First-principles data

r2SCAN run on orthorhombic Rb2NiP2 (space group Imma, orthorhombic) finished: volume of the unit cell = 854.4 Å³, number of formula units Z = 4, volume per atom = 42.72 Å³
SevenNet-0 (machine-learned potential) run on CaGaAsO (space group P63mc) finished: volume of the unit cell = 157.8 Å³, number of formula units Z = 2
r2SCAN run on tetragonal ScPt7Si2 (space group I4/mmm, tetragonal) finished: volume of the unit cell = 311.8 Å³, number of atoms in the cell = 20
r2SCAN run on orthorhombic La3NiSi2 (space group Pnma, orthorhombic) finished: volume of the unit cell = 616.3 Å³, number of atoms in the cell = 24
PBEsol run on monoclinic WO2 (space group P21/c, monoclinic) finished: volume of the unit cell = 118.3 Å³, number of formula units Z = 4
PBEsol run on hexagonal TiAu2 (space group P6/mmm, hexagonal) finished: volume of the unit cell = 50.31 Å³, number of formula units Z = 1
PET-MAD-S 1.6 (machine-learned potential) run on monoclinic ZnSnO3 (space group C2/m, monoclinic) finished: volume of the unit cell = 243.9 Å³, number of formula units Z = 4, volume per atom = 12.20 Å³
PET-OMAD-S+D3(BJ) (machine-learned potential) run on Mg2Cd2SeTe3 (space group Amm2) finished: volume of the unit cell (16 atoms) = 493.5 Å³
r2SCAN+rVV10 run on B2 ScIr (space group Pm-3m, cubic) finished: volume of the unit cell (Z = 1) = 32.82 Å³
PBE run on cubic Mg4SnN4 (space group P-43m, cubic) finished: volume of the unit cell = 120.8 Å³, number of formula units Z = 1
r2SCANh+SOC run on monoclinic Ga2SbB2P5 (space group Cm, monoclinic) finished: volume of the unit cell (20 atoms) = 386.7 Å³
r2SCAN run on monoclinic Ca5B3O9F (space group Cm, monoclinic) finished: volume of the unit cell (36 atoms) = 455.6 Å³
CHGNet 0.3.0 (machine-learned potential) run on cubic Ru (space group Fm-3m, cubic) finished: volume of the unit cell = 55.88 Å³, number of atoms in the cell = 4
r2SCAN run on orthorhombic Pt6Ag2Zn (space group Fmmm, orthorhombic) finished: volume of the unit cell (36 atoms) = 555.5 Å³
PET-OMAD-S (machine-learned potential) run on tetragonal Hf2AuCu (space group P4/mmm, tetragonal) finished: volume of the unit cell (4 atoms) = 70.33 Å³
r2SCAN run on monoclinic MnCo5Pt4 (space group P21/m, monoclinic) finished: volume of the unit cell = 525.2 Å³, number of formula units Z = 4, volume per atom = 13.13 Å³
PBEsol run on β-Ge3N4 finished: volume of the unit cell = 173.0 Å³, number of atoms in the cell = 14
HSE06 run on orthorhombic CdPb2ZnO4 (space group Imm2, orthorhombic) (remark: doubtful: it relaxed to a cell whose proportions differ from the given one's by over 8%) finished: volume of the unit cell = 335.7 Å³, number of atoms in the cell = 16, volume per atom = 20.98 Å³
LAK run on wurtzite BeO (space group P63mc, hexagonal) finished: volume of the unit cell (Z = 2) = 27.76 Å³, volume per atom = 6.940 Å³
r2SCAN+rVV10 run on rhombohedral ZnIn4As4S (space group R3m, rhombohedral) finished: volume of the unit cell (hexagonal axes, 30 atoms) = 796.6 Å³, volume per atom = 26.55 Å³
LDA run on monoclinic MgZnO2 (space group C2/c, monoclinic) finished: volume of the unit cell = 295.1 Å³, number of formula units Z = 8
r2SCAN run on NH4SnI3 (space group R3m) finished: volume of the unit cell (hexagonal axes) = 752.0 Å³, number of atoms in the cell = 27
rVV10 run on trigonal AlBN2 (space group P-3m1, trigonal) finished: volume of the unit cell = 101.1 Å³, number of formula units Z = 2
r2SCAN+rVV10 run on delafossite CuRhO2 finished: volume of the unit cell (hexagonal axes) = 139.0 Å³, number of formula units Z = 3, volume per atom = 11.58 Å³
HSE06 run on triclinic Na2AgAuPb2Se4 (space group P-1, triclinic) finished: volume of the unit cell (10 atoms) = 280.5 Å³
rev-vdW-DF2 run on trigonal Ge2InBiTe5 (space group P3m1, trigonal) finished: volume of the unit cell = 273.1 Å³, number of atoms in the cell = 9, volume per atom = 30.35 Å³
PET-OMAD-S (machine-learned potential) run on SrSb (space group P-62m) finished: volume of the unit cell (Z = 6) = 432.8 Å³
r2SCAN+rVV10 run on monoclinic Cs3GeSe3 (space group C2/c, monoclinic) finished: volume of the unit cell = 2062 Å³, number of atoms in the cell = 56
BEEF-vdW run on trigonal HgZn5S3Se3 (space group P3m1, trigonal) finished: volume of the unit cell (12 atoms) = 280.9 Å³
optPBE-vdW run on orthorhombic Hf4C3O (space group Cmmm, orthorhombic) finished: volume of the unit cell (16 atoms) = 199.8 Å³
PBE run on tetragonal V2N (space group P42/mnm, tetragonal) finished: volume of the unit cell (Z = 2) = 64.45 Å³, volume per atom = 10.74 Å³
r2SCAN+rVV10 run on trigonal K5YZr3Se8 (space group P3m1, trigonal) finished: volume of the unit cell = 473.6 Å³, number of atoms in the cell = 17